Compound  Symmetry  Method  Hyperbolic bandwidth [eV]  Average imaginary part of the interband relative permittivity (800–2500 nm)
KCu4Sb2  R-3m  r²SCAN  0.94  5.1
Ba₃Pt₂Sn₄  C2/m, #12  r²SCAN  0.22  18
RuRh₂Pt  P4/mmm, #123  r²SCAN  0.00  109
GdPd₂Al₃  P6/mmm, #191  r²SCAN  0.00  23
Sr₂Ag₃Zn₅  Ibam, #72  r²SCAN  0.00  48
ScPSe  P4/nmm, #129  r²SCAN  0.85  7.5
NiCu3  Cmmm  r²SCAN  0.00  38
La₃Mg₉Ag₂  Immm, #71  r²SCAN  0.00  48
LaYInAl  P4mm, #99  r²SCAN  0.00  33
Y₂Ag₃AuAl₄  P-4m2, #115  r²SCAN  0.00  29
Ru2CrAl  P4/mmm  r²SCAN  0.00  37
CaNi₂Si₂  P4/nmm, #129  r²SCAN  0.00  38
Rh₇SnBi₂Te₂  C2/m, #12  r²SCAN  0.00  40
V₂RuN  P6₃/mmc, #194  r²SCAN  0.00  60
Au₇In₂SnSb₂  C2/m, #12  r²SCAN  0.00  53
Zr4Rh  Cc  r²SCAN  0.00  57
La8AuAl2  C2/m  r²SCAN  0.00  52
SmPdGa  Pnma, #62  r²SCAN  0.00  47
LaRuIn₄  Cmcm, #63  r²SCAN  0.00  42
BaAu2ZnSn  I-4m2  r²SCAN  0.00  33
SrCu₃In₃  Pmmn, #59  r²SCAN  0.00  56